First-principles data

compound, space group, theory, result
RbYZnS3, Cmcm, r2SCAN+rVV10 shifted to the HSE06 gap, refractive index n (λ → ∞) 2.15; high-frequency dielectric constant 4.64; index of refraction at 589 nm 2.24; long-wavelength birefringence 0.103; Δn(589 nm) 0.122; V_d 18
ZrP2S6, R3, r2SCAN+rVV10 shifted to the HSE06 gap, refractive index n (λ → ∞) 2.53; high-frequency dielectric constant 6.40; index of refraction at 589 nm 2.76; long-wavelength birefringence 0.248; Δn(589 nm) 0.318; V_d 7.1
FrHS2O6F2, C2/c, r2SCAN shifted to the HSE06 gap, refractive index n (λ → ∞) 1.50; high-frequency dielectric constant 2.26; index of refraction at 589 nm 1.51; long-wavelength birefringence 0.039; Δn(589 nm) 0.040; V_d 84
Rb2RhF6, P-3m1, r2SCAN shifted to the HSE06 gap, refractive index n (λ → ∞) 1.62; high-frequency dielectric constant 2.62; index of refraction at 589 nm 1.67; long-wavelength birefringence 0.034; Δn(589 nm) 0.065; photon energy at which the direct absorption coefficient reaches 1 μm⁻¹ 2.39 eV